Q: What does r2SCAN+U give for In2Ni5Si4O16 in C2/m (remark: the magnetic order is undecided)?
A: The net moment per formula unit is 10.00 μB.

Task: estimate the DFT (PBEsol) result for GaMn4Hf5 in P4/mmm (remark: other calculations of this phase find no net moment).
Answer: net moment per formula unit 1.59 μB

Task: estimate the PBE+U result for FeTlPO4 in C2/c.
Answer: net moment per formula unit 0.00 μB

Q: What does r2SCAN meta-GGA give for PdMgCa in Pnma?
A: The net moment per formula unit is 0.00 μB.

Task: estimate the r2SCAN meta-GGA result for BeCaF4 in I4_1/a.
Answer: net moment per formula unit 0.00 μB

Task: estimate the r2SCAN+rVV10 result for Hg2Cu2SiSe5 in C222_1.
Answer: net moment per formula unit 0.00 μB

Q: What does DFT-LDA give for L12 PtNi3 in Pm-3m?
A: The net moment per formula unit is 2.25 μB.

Task: estimate the r2SCAN meta-GGA result for K5Sb4 in C2/m.
Answer: net moment per formula unit 0.00 μB

Q: What does r2SCAN meta-GGA give for Zr7Sr2O16 in P-1?
A: The net moment per formula unit is 0.00 μB.

Task: estimate the r2SCAN+rVV10 result for Cd3Li5 in P6_3/mcm.
Answer: net moment per formula unit 0.00 μB

Task: estimate the r2SCAN meta-GGA result for Hf3GeC2 in P6_3/mmc.
Answer: net moment per formula unit 0.00 μB

Task: estimate the optB86b-vdW result for IrLi3 in Fm-3m.
Answer: net moment per formula unit 0.00 μB

Task: estimate the r2SCAN meta-GGA result for PtSmSb in P6_3mc (remark: 4f moments left out).
Answer: net moment per formula unit 0.00 μB

Q: What does DFT (PBE) give for Fe3O4Br in Cc?
A: The net moment per formula unit is 0.00 μB.

Q: What does DFT (PBEsol) give for Ni2NdGe2 in I4/mmm (remark: other calculations of this phase find no net moment)?
A: The net moment per formula unit is 3.56 μB.

Q: What does r2SCAN+rVV10 give for In5Zn2Rh5 in Pmn2_1?
A: The net moment per formula unit is 0.00 μB.